With r2SCAN+rVV10, we obtain for Y2TiSiO7 in Cm a cell volume (Z = 2) of 302.4 Å³.
With r²SCAN, we obtain for In<sub>4</sub>PdCa in Cmcm a cell volume (Z = 4) of 569.3 Å³.
With SevenNet-l3i5 (machine-learned potential), we obtain for Sr3CaSc2Ru2O12 in R3 a cell volume (hexagonal axes, 60 atoms) of 775.0 Å³.
Calculations on rhombohedral AlLaO<sub>3</sub> with r²SCAN yield a cell volume (hexagonal axes, Z = 6) of 326.4 Å³.
With PBE+U, we obtain for Cr<sub>2</sub>AgLi<sub>3</sub>F<sub>12</sub> in P-3 a cell volume (18 atoms) of 220.0 Å³ and a volume per atom of 12.22 Å³.
With r²SCAN, we obtain for GaZn<sub>2</sub>Rh<sub>6</sub>Hf<sub>3</sub> in Immm a cell volume of 363.7 Å³ and a number of formula units Z of 2.
Calculations on KBaSb in P-62m with MS2 yield a cell volume of 366.3 Å³, a number of formula units Z of 3 and a volume per atom of 40.70 Å³.
With mBEEF, we obtain for LaScCu2O4 in P-3m1 a cell volume of 126.0 Å³ and a number of atoms in the cell of 8.
Calculations on VAlCa<sub>2</sub>O<sub>6</sub> in P2<sub>1</sub>/c with r²SCAN yield a cell volume (Z = 2) of 205.0 Å³ and a volume per atom of 10.25 Å³.
With MACE-MPA-0 (machine-learned potential), we obtain for AsTaO<sub>4</sub> in Cmmm a cell volume of 150.1 Å³ and a number of atoms in the cell of 12.
Calculations on Ga2Al4CrV4SiO24 in P1 with r²SCAN yield a cell volume (36 atoms) of 427.0 Å³ and a volume per atom of 11.86 Å³.
With r²SCAN, we obtain for Be<sub>2</sub>TaScB<sub>2</sub> in P-3m1 a cell volume of 64.56 Å³, a number of atoms in the cell of 6 and a volume per atom of 10.76 Å³.